Calculations on 1T-ZrS2 in #164 with HSEsol yield a highest vibrational frequency at Γ including longitudinal-transverse optical splitting of 363 1/cm.